Simulation summary

cubic Cu2YLa (space group Fm-3m, cubic)
functional: GGA-PBEsol
elastic stiffness c44: 26.91 GPa
ν_VRH: 0.333
polycrystalline longitudinal elastic wave velocity vl: 3.888 km/s
transverse wave speed cT in a polycrystalline solid: 1.945 km/s
elastic Debye temperature θD: 232.9 K

FeCo6Ga5 (space group Cmmm)
functional: r2SCAN, from the Fermi surface
⟨ħω_p⟩: 3.75 eV

tetragonal InCo2Mg2 (space group P4/mbm, tetragonal)
functional: r2SCAN + spin-orbit coupling
MAE per unit volume: 0.90 MJ/m³
magnetic anisotropy energy (MAE): 0.24 meV per magnetic atom

Na2LiCrH6 (space group Fm-3m)
functional: r²SCAN
EFG tensor eigenvalue Vzz for Na: 0.00 ×10²¹ V/m²
EFG tensor eigenvalue Vzz for Li: 0.00 ×10²¹ V/m²
EFG tensor eigenvalue Vzz for Cr: -0.014 ×10²¹ V/m²
ηQ(Cr): 0.00
magnitude of the Cr quadrupole coupling constant: 0.049 MHz
highest zero-field quadrupole resonance frequency of the Cr nuclei: 0.025 MHz